Calculated properties

crystal & space group & theory & optical extinction coefficient at a wavelength of 193 nm \\
\hline
MgSb$_{2}$O$_{6}$ (magnesium antimonate) & C2/m, monoclinic & PBEsol & 0.516 \\